Within r²SCAN, MgPt7Ge2 (I4/mmm) is found to have a bare intraband plasma frequency ħω_p of 3.91 eV, a lowest bare plasma energy over all polarisations of 3.72 eV, a lowest plasmon energy ħω_pl of 17.86 eV, a plasmonic quality factor −ε_1/ε_2 at 633 nm of 0.20, a total solar absorptance of an opaque surface of 36 % and a visible transmittance T_vis at a film thickness of 10 nm of 18 %.

Within r²SCAN, Ca8RhAu2 (C2/m) is found to have a mean atomic volume of 32.8 A^3/atom.

Within r2SCAN+rVV10, Na2CeNdSe4 (P2/m) is found to have a formation enthalpy of -1.95 eV per atom.

Within rSCAN, HfCoAl5 (P4/mmm) is found to have a DOS near E_F (about ±0.4 eV) of 0.313 states/eV per atom.

RbGd2F7 (Cmmm) was studied in r²SCAN, where its largest magnetic moment from the spin density integrated over an atomic sphere equals 6.85 μ_B.

Y3Au2Si4 (C2/m) was studied in r²SCAN, where its imaginary part of the interband dielectric function at 0.5 eV equals 46, its imaginary part of the interband dielectric function at 0.75 eV equals 26, its imaginary part of the interband dielectric function at 1 eV equals 21, its imaginary part of the interband dielectric function at 1.25 eV equals 19, its imaginary part of the interband dielectric function at 1.5 eV equals 17 and its imaginary part of the interband dielectric function at 2 eV equals 17.

Within r2SCAN+rVV10, KTl2VSe4 (I-42m) is found to have an energy above the convex hull of 4 meV per atom, a crystal binding energy relative to isolated atoms of 3.51 eV per atom, a crystal density of 5.81 g/cm3 and a formation energy with SOC of -0.803 eV per atom.

Within r²SCAN, TaVMn2 (Pmma) is found to have an absolute value of the nuclear quadrupole coupling constant of vanadium of 0.633 MHz and a highest zero-field quadrupole resonance frequency of the V nuclei of 0.123 MHz.